First-principles data

Q: What does r2SCAN give for AgAu$_{2}$Bi$_{2}$ in P4/mbm?
A: The N_4d(E$_{F}$) of Ag in states/(eV·Ag atom) is 0.042, the N_5d(E$_{F}$) of Au in states/(eV·Au atom) is 0.078, the N_6s(E$_{F}$) of Bi in states/(eV·Bi atom) is 0.020 and the N_6p(E$_{F}$) of Bi in states/(eV·Bi atom) is 0.55.

Q: What does r2SCAN+rVV10 give for Cu$_{2}$ZnSnTe$_{3}$Se in Cm?
A: The N_3d(E$_{F}$) of Cu in states/(eV·Cu atom) is 0.026, the N_3d(E$_{F}$) of Zn in states/(eV·Zn atom) is 0.001, the N_5s(E$_{F}$) of Sn in states/(eV·Sn atom) is 0.005, the N_5p(E$_{F}$) of Sn in states/(eV·Sn atom) is 0.002, the N_5s(E$_{F}$) of Te in states/(eV·Te atom) is 0.001 and the N_5p(E$_{F}$) of Te in states/(eV·Te atom) is 0.031.